Simulation summary

According to LDA, MoAu (Pm-3m) has a volume of the conventional unit cell of 31.89 Å³ and a number of atoms in the cell of 2.
According to PBEsol, Pb4STe2Se (C2/m) has a conventional cell volume (16 atoms) of 478.6 Å³ and a volume per atom of 29.91 Å³.